Calculated properties

| Crystal | Space group | Case | Method | Remark | Result |
|---|---|---|---|---|---|
| chalcopyrite copper aluminum ditelluride | - | +1.5% isotropic strain within the (100) plane | HSE06 | - | min. optical phonon freq. at Γ (imag. as negative) 59.46 1/cm |
| GeSi₆C | P3m1, No. 156 | - | LDA | - | min. optical phonon freq. at Γ (imag. as negative) 66.96 1/cm |
| lead tin zinc sulfide (PbSn₂ZnS₄) | Cm, No. 8 | -1.5% isotropic strain within the (100) plane | r2SCAN | - | min. optical phonon freq. at Γ (imag. as negative) 45.87 1/cm; ⟨ε_∞⟩ 9.133; long-wavelength index of refraction (isotropic average) 3.022 |
| Mg₂TeO₅ | Cmcm, No. 63 | - | r2SCAN | doubtful: two programs disagree under PBEsol | min. optical phonon freq. at Γ (imag. as negative) 95.89 1/cm |
| In₇As₂Sb₅ | R3m, No. 160 | uniaxial [112̄0] strain of -0.75% | r2SCAN | - | min. optical phonon freq. at Γ (imag. as negative) 21.19 1/cm |
| W5Ag | Cmmm | - | EAM (force field) | - | min. optical phonon freq. at Γ (imag. as negative) 114.6 1/cm |
| ZrSn₂S₃Se₃ | P3m1, No. 156 | at a pressure of 1 GPa | rVV10 | - | min. optical phonon freq. at Γ (imag. as negative) 23.15 1/cm |
| Ru₇GeSi₆ | P4/mmm, No. 123 | - | MACE-MPA-0 (machine-learned potential) | - | min. optical phonon freq. at Γ (imag. as negative) 48.09 1/cm |
| CuNiAsO | P4/nmm, No. 129 | - | PET-OMAD-S (machine-learned potential) | - | min. optical phonon freq. at Γ (imag. as negative) 22.65 1/cm |
| copper niobium antimonide (CuNb₂Sb₃) | P4̄m2, No. 115 | - | HSE06 | - | min. optical phonon freq. at Γ (imag. as negative) 93.76 1/cm |
| magnesium mercury telluride (Mg₃Hg₂Te₅) | I4̄m2, No. 119 | - | PBEsol | - | min. optical phonon freq. at Γ (imag. as negative) 20.47 1/cm |
| ZrVI6 | P-31m | at 4 GPa | rVV10 | not the ground state | min. optical phonon freq. at Γ (imag. as negative) 62.93 1/cm |
| SnGe₂Si₅ | I4̄2m, No. 121 | - | PET-OMAD-S (machine-learned potential) | - | min. optical phonon freq. at Γ (imag. as negative) 86.31 1/cm |
| InAl₃AsBi₃ | R3m, No. 160 | - | PBEsol | - | min. optical phonon freq. at Γ (imag. as negative) 21.59 1/cm |
| strontium manganese cobalt phosphide (SrMnCoP₂) | I4̄m2, No. 119 | same cell size and shape as SrMnIrP₂ | r2SCAN | - | min. optical phonon freq. at Γ (imag. as negative) 96.51 1/cm |
| intermetallic Ta₄AlW₅ | P4/mmm, No. 123 | - | EAM (force field) | - | min. optical phonon freq. at Γ (imag. as negative) 47.84 1/cm |
| intermetallic ScCu₂Sn₃ | P6/mmm, No. 191 | - | HSE06 | - | min. optical phonon freq. at Γ (imag. as negative) -79.67 1/cm |
| indium tin tantalum oxide (InSn₂TaO₆) | Fm3̄m, No. 225 | - | SevenNet-0 (machine-learned potential) | - | min. optical phonon freq. at Γ (imag. as negative) -199.7 1/cm |
| PdO₂F | C222₁, No. 20 | - | r2SCAN | - | min. optical phonon freq. at Γ (imag. as negative) 126.3 1/cm |
| B19 PtV | - | +1.6% strain along [010], no Poisson relaxation | PBEsol | - | min. optical phonon freq. at Γ (imag. as negative) 91.81 1/cm |
| barium strontium gold phosphide (BaSrAu₂P₂) | P3̄m1, No. 164 | same cell size and shape as BaSrAg₂P₂ | PET-OMAD-S (machine-learned potential) | - | min. optical phonon freq. at Γ (imag. as negative) 57.68 1/cm |
| Ru5Al3 | Cmmm | - | PET-OMat-S (machine-learned potential) | not the ground state | min. optical phonon freq. at Γ (imag. as negative) 103.1 1/cm |
| LiZrSe2 | P-3m1 | +1.5% uniaxial strain along [0001] | PBEsol | - | min. optical phonon freq. at Γ (imag. as negative) 143.4 1/cm |
| intermetallic TiCo₂Al₂ | I4/mmm, No. 139 | at a pressure of 6 GPa | MACE-MPA-0 (machine-learned potential) | doubtful: it relaxed to a cell whose proportions differ from the given one's by over 8% | min. optical phonon freq. at Γ (imag. as negative) 175.7 1/cm |